Calculations on RuPd₃Si₄ [Pm] with PET-MAD-S 1.6 (machine-learned potential) yield a volume of the unit cell (Z = 1) of 114.4 Å³.